DFT results

compound, space group, method, C adsorption energy (RPBE) [eV], O adsorption energy (RPBE) [eV], DFT-RPBE ΔΔE_ads(C − O) [eV]
B2 BePd(110), No. 221, RPBE, 2.68, -1.10, 3.78